DFT results

Crystal	Symmetry	Case	Method	Remark	Result
cubic BaF2	Fm-3m, #225	-3% biaxial strain parallel to (111)	r2SCAN+rVV10	-	strain energy per atom 13.21 meV atom⁻¹; average of the two in-plane principal stresses (tension taken as positive) -3.425 GPa
NiCu4	C2/m	+3% biaxial strain in the (001) plane, other dimensions held	EAM (force field)	-	strain energy per atom 17.93 meV atom⁻¹; average of the two in-plane principal stresses (tension taken as positive) 7.465 GPa
AlAs	-	-2.25% (001) biaxial strain, out-of-plane dimension fixed	MACE-MPA-0 (machine-learned potential)	-	strain energy per atom 14.43 meV atom⁻¹; average of the two in-plane principal stresses (tension taken as positive) -4.572 GPa
cubic ZnS	-	under uniaxial strain of +3% in the [001] direction, other dimensions fixed	PET-OMat-S (machine-learned potential)	-	strain energy per atom 5.565 meV atom⁻¹; uniaxial stress (tension positive) 2.883 GPa
tetragonal ordered Cd0.5Zn0.5Se	P-4m2, #115	under uniaxial strain of -3% in the [001] direction, other dimensions fixed	PBE+D3(BJ)	-	strain energy per atom 5.756 meV atom⁻¹; uniaxial stress (tension positive) -2.320 GPa
marcasite-type FeSe2	Pnnm	+1.2% biaxial strain in the (100) plane	GGA-PBEsol	-	strain energy per atom 4.008 meV atom⁻¹; average of the two in-plane principal stresses (tension taken as positive) 3.412 GPa
rhombohedral ordered Ge0.5Si0.5C	R3m, #160	+1% biaxial strain parallel to (0001)	PET-OMAD-S+D3(BJ) (machine-learned potential)	-	strain energy per atom 3.721 meV atom⁻¹; average of the two in-plane principal stresses (tension taken as positive) 5.107 GPa
orthorhombic Al8NiTiPt2Co4	Imm2, #44	+3% biaxial strain parallel to (001)	PET-MAD-S 1.6 (machine-learned potential)	-	strain energy per atom 17.65 meV atom⁻¹; average of the two in-plane principal stresses (tension taken as positive) 6.684 GPa
BaSrTi2O6	P4/mmm	+0.8% uniaxial strain along [001]	GGA-PBE	-	strain energy per atom 0.563 meV atom⁻¹; uniaxial stress (tension positive) 1.852 GPa
rhombohedral TlNaO2	R-3m, #166	-1% biaxial strain parallel to (0001)	GGA-PBEsol	-	strain energy per atom 1.979 meV atom⁻¹; average of the two in-plane principal stresses (tension taken as positive) -2.166 GPa
SnSi5	I-4m2	+3% biaxial strain in the (001) plane, other dimensions held	LAK	-	strain energy per atom 23.61 meV atom⁻¹; average of the two in-plane principal stresses (tension taken as positive) 5.222 GPa
greenockite (CdS)	-	+0.5% biaxial strain parallel to (0001)	Stillinger-Weber (force field)	-	strain energy per atom 0.535 meV atom⁻¹; average of the two in-plane principal stresses (tension taken as positive) 0.683 GPa
ZnO	-	+1% (0001) biaxial strain, out-of-plane dimension fixed	PET-MAD-S 1.6 (machine-learned potential)	-	strain energy per atom 2.435 meV atom⁻¹; average of the two in-plane principal stresses (tension taken as positive) 3.244 GPa
rhombohedral ordered Hf0.4Ti0.6N	R-3m, #166	+1% biaxial strain parallel to (0001)	CHGNet 0.3.0 (machine-learned potential)	-	strain energy per atom 1.530 meV atom⁻¹; average of the two in-plane principal stresses (tension taken as positive) 2.385 GPa
rhombohedral CdCl2	R-3m, #166	uniaxial strain ∥ [11-20]: +2.4%	PET-MAD-S 1.6+D3(BJ) (machine-learned potential)	-	strain energy per atom 2.050 meV atom⁻¹; uniaxial stress (tension positive) 1.076 GPa
NaCl-type LaS	-	-2.4% biaxial strain parallel to (001)	PET-OMat-S (machine-learned potential)	-	strain energy per atom 19.75 meV atom⁻¹; average of the two in-plane principal stresses (tension taken as positive) -5.603 GPa
half-Heusler ZnLiAs	-	-3% (001) biaxial strain, out-of-plane dimension fixed	PET-OMat-S+D3(BJ) (machine-learned potential)	-	strain energy per atom 14.13 meV atom⁻¹; average of the two in-plane principal stresses (tension taken as positive) -4.966 GPa
MoSi2-type Ti2Pd	I4/mmm	-0.75% biaxial strain in the (001) plane	MEAM (force field)	doubtful: it relaxed to a cell whose proportions differ from the given one's by over 8%	strain energy per atom 0.684 meV atom⁻¹; average of the two in-plane principal stresses (tension taken as positive) -0.897 GPa
rutile HfO2	-	+3.6% (001) biaxial strain, out-of-plane dimension fixed	MACE-MPA-0 (machine-learned potential)	-	strain energy per atom 41.21 meV atom⁻¹; average of the two in-plane principal stresses (tension taken as positive) 13.16 GPa
trigonal AlGaInP3	P3m1, #156	uniaxial strain ∥ [0001]: +0.8%	GFN1-xTB (tight binding)	-	strain energy per atom 0.526 meV atom⁻¹; uniaxial stress (tension positive) 0.910 GPa
trigonal GaBNP	P3m1, #156	+3% (0001) biaxial strain, out-of-plane dimension fixed	CHGNet 0.3.0 (machine-learned potential)	-	strain energy per atom 17.62 meV atom⁻¹; average of the two in-plane principal stresses (tension taken as positive) 7.631 GPa
Sr2GaAl2Ge	Pmm2	-0.75% biaxial strain in the (100) plane	PET-OMat-S (machine-learned potential)	-	strain energy per atom 0.957 meV atom⁻¹; average of the two in-plane principal stresses (tension taken as positive) -0.768 GPa
Li2BiAsF12	P-1	+1.6% biaxial strain in the (001) plane	GGA-PBE	-	strain energy per atom 0.720 meV atom⁻¹; average of the two in-plane principal stresses (tension taken as positive) 0.491 GPa
gray tin (Sn)	-	+3% (001) biaxial strain, out-of-plane dimension fixed	MACE-MPA-0 (machine-learned potential)	-	strain energy per atom 14.61 meV atom⁻¹; average of the two in-plane principal stresses (tension taken as positive) 2.026 GPa
hexagonal CrSi2	-	uniaxial strain ∥ [0001]: +1.2%	PET-MAD-S 1.6 (machine-learned potential)	-	strain energy per atom 1.635 meV atom⁻¹; uniaxial stress (tension positive) 3.683 GPa
alpha-Zr2N2S	-	+3% biaxial strain parallel to (0001)	CHGNet 0.3.0 (machine-learned potential)	-	strain energy per atom 15.86 meV atom⁻¹; average of the two in-plane principal stresses (tension taken as positive) 5.352 GPa
cubic CdF2	-	uniaxial strain ∥ [001]: -2%	PET-MAD-S 1.6 (machine-learned potential)	-	strain energy per atom 2.497 meV atom⁻¹; uniaxial stress (tension positive) -3.125 GPa
Ti	P6/mmm	-0.5% biaxial strain in the (0001) plane	PET-OMat-S (machine-learned potential)	-	strain energy per atom 0.745 meV atom⁻¹; average of the two in-plane principal stresses (tension taken as positive) -1.400 GPa
löllingite-type RuAs2	-	-1.5% biaxial strain parallel to (100)	PET-OMat-S (machine-learned potential)	-	strain energy per atom 5.029 meV atom⁻¹; average of the two in-plane principal stresses (tension taken as positive) -3.095 GPa
rhombohedral AlInO3	R3m, #160	+2.4% biaxial strain parallel to (0001)	GGA-PBE	-	strain energy per atom 11.55 meV atom⁻¹; average of the two in-plane principal stresses (tension taken as positive) 6.974 GPa
ZnSiN2	R-3m	+1% biaxial strain in the (11-20) plane	PET-OMat-S (machine-learned potential)	-	strain energy per atom 2.514 meV atom⁻¹; average of the two in-plane principal stresses (tension taken as positive) 4.493 GPa
beta-SrCN2	-	-1.6% biaxial strain parallel to (0001)	PET-OMAD-S (machine-learned potential)	-	strain energy per atom 2.433 meV atom⁻¹; average of the two in-plane principal stresses (tension taken as positive) -1.481 GPa